- WPtMo$_{2}$S$_{8}$ (#187): HSE06+D3(BJ) cell volume 204.4 Å³, number of atoms in the cell 12
- Sr$_{2}$BiTaO$_{6}$ (#123): DFT-PBE cell volume (Z = 1) 156.4 Å³
- Rb3U2O7 (Cmcm): r2SCAN+U cell volume (Z = 4) 857.8 Å³
- Ba$_{2}$IrO$_{3}$ (#71): DFT (r2SCAN) cell volume 209.4 Å³, number of atoms in the cell 12
- MgLa$_{3}$Pt$_{2}$AuIn$_{2}$ (#38): PET-OMAD-S (machine-learned potential) cell volume 424.5 Å³, number of formula units Z 2
- SnSi7 (R3): DFT-PBE cell volume (hexagonal axes) 477.9 Å³, number of formula units Z 3
- CaGaSiH (#164): DFT (r2SCAN) cell volume (8 atoms) 137.0 Å³, volume per atom 17.13 Å³
- KLuO2 (R-3m): optB88-vdW cell volume (hexagonal axes) 183.0 Å³, number of atoms in the cell 12
- lead sulfide (#107): DFT-PBE cell volume (36 atoms) 1114 Å³
- Ag$_{2}$ZnSiO$_{4}$ (#7): r2SCANh cell volume 206.9 Å³, number of atoms in the cell 16
- Ba6Mg15In8 (Fm-3m): DFT (r2SCAN) cell volume 3568 Å³, number of atoms in the cell 116
- Ti$_{3}$In$_{3}$Al$_{2}$ (#189): SevenNet-l3i5 (machine-learned potential) cell volume (Z = 1) 149.4 Å³